First-principles data

Task: estimate the r2SCAN meta-GGA result for Ti3Ga4 (I4/mmm).
Answer: mean interband ε2 from 800 to 2500 nm 25

Task: estimate the r2SCAN meta-GGA result for NiPdPt4 (P4/mmm).
Answer: mean interband ε2 from 800 to 2500 nm 54